Calculated properties

According to GGA-PBEsol, wurtzite MgTe (P63mc) has a unit cell volume (Z = 2) of 133.6 Å³.
At the r²SCAN level, Cs2Na2TiTe4 (C222, no. 21) shows a unit cell volume of 779.1 Å³, a number of atoms in the cell of 18 and a volume per atom of 43.28 Å³.
According to PET-OMat-S (machine-learned potential), β′-CuZn has a unit cell volume of 25.92 Å³ and a number of formula units Z of 1.
According to r²SCAN, Ba2FeTaO6 (P4/mmm) (remark: not the ground state) has a unit-cell volume of 134.8 Å³, a number of formula units Z of 1 and a volume per atom of 13.48 Å³.
At the OFR2 level, ReB2 (P63/mmc) shows a unit-cell volume (12 atoms) of 107.3 Å³.
According to EAM (force field), MgPtPd4 (Cmmm, no. 65) has a unit-cell volume (12 atoms) of 186.0 Å³.
At the GGA-PBE level, SbPO4 (P21/m, no. 11) shows a cell volume V (12 atoms) of 179.3 Å³.
According to PET-OMat-S (machine-learned potential), Ge8S3SeTe4 (R-3m, no. 166) has a conventional cell volume (hexagonal axes) of 1145 Å³, a number of atoms in the cell of 48 and a volume per atom of 23.86 Å³.
According to r²SCAN, Ca2Sn4SeS5 (Cmmm, no. 65) has a conventional cell volume of 592.9 Å³, a number of atoms in the cell of 24 and a volume per atom of 24.70 Å³.
According to PET-OMAD-S (machine-learned potential), C2SiGe3 (Cm, no. 8) has a unit-cell volume of 173.6 Å³ and a number of formula units Z of 2.
At the r2SCAN+U level, CrReO4 (I41md, no. 109) shows a volume of the conventional unit cell of 251.8 Å³, a number of atoms in the cell of 24 and a volume per atom of 10.49 Å³.
At the r²SCAN level, CaScMg6 (P4/mmm, no. 123) shows a unit cell volume of 198.9 Å³ and a number of atoms in the cell of 8.
According to PBE+U, Gd3LaB24 (P4/mmm, no. 123) has a cell volume (Z = 1) of 279.7 Å³.
At the GGA-PBEsol level, Co2PtNi (P4/mmm) shows a cell volume of 46.78 Å³ and a number of atoms in the cell of 4.
At the r²SCAN level, La3LuNa4O4 (I4mm, no. 107) shows a unit cell volume (24 atoms) of 670.3 Å³.
According to SevenNet-0 (machine-learned potential), InAlN2 (R3m, no. 160) has a cell volume (hexagonal axes) of 318.2 Å³ and a number of atoms in the cell of 24.
At the GGA-PBEsol level, Hf3PdCu2Zn3 (P-62m) shows a unit cell volume of 140.6 Å³, a number of atoms in the cell of 9 and a volume per atom of 15.62 Å³.
According to r²SCAN, Ti5V (P-62m, no. 189) has a volume of the unit cell of 99.78 Å³, a number of formula units Z of 1 and a volume per atom of 16.63 Å³.
At the r²SCAN level, Co3Pt2O7 (P3) shows a conventional cell volume (36 atoms) of 352.8 Å³.
According to r²SCAN, Sc8Si (I4/mmm, no. 139) has a cell volume of 409.6 Å³ and a number of atoms in the cell of 18.
According to r²SCAN, NbNiCuAl (F-43m, no. 216) has a unit cell volume of 216.4 Å³, a number of atoms in the cell of 16 and a volume per atom of 13.52 Å³.
According to r²SCAN, Ga7NP3As3 (R3m) has a conventional cell volume (hexagonal axes, 42 atoms) of 840.9 Å³ and a volume per atom of 20.02 Å³.
According to GGA-PBEsol, ZrPtSi3 (P2/m, no. 10) has a conventional cell volume of 164.2 Å³ and a number of formula units Z of 2.
According to r²SCAN, Na3AlCr2S6 (C2/m, no. 12) has a volume of the unit cell (24 atoms) of 428.4 Å³.
At the r²SCAN level, K2Ge(IO3)6 (R-3, no. 148) shows a unit cell volume (hexagonal axes) of 1230 Å³ and a number of atoms in the cell of 81.
At the DFT-LDA level, B4PAsSb2 (R3m, no. 160) shows a conventional cell volume (hexagonal axes) of 359.6 Å³, a number of atoms in the cell of 24 and a volume per atom of 14.98 Å³.
At the GGA-PBEsol level, Ta3VO10 (Pm, no. 6) shows a unit cell volume of 186.9 Å³, a number of atoms in the cell of 14 and a volume per atom of 13.35 Å³.
According to MACE-MPA-0 (machine-learned potential), Ti2SiGe3 (C222, no. 21) has a conventional cell volume of 373.1 Å³ and a number of formula units Z of 4.
According to r2SCAN+rVV10, C24H16N8O12 (P-1, no. 2) has a unit cell volume of 599.4 Å³ and a number of formula units Z of 1.
According to GGA-PBE, CoVS4 (Cmmm, no. 65) has a conventional cell volume (12 atoms) of 200.2 Å³.
At the r²SCAN level, Cd4S3Se (Pmn21) shows a unit-cell volume of 419.5 Å³ and a number of formula units Z of 2.
According to PBE+U, Ag2FeC2O6 (R-3, no. 148) has a conventional cell volume (hexagonal axes) of 390.4 Å³ and a number of atoms in the cell of 33.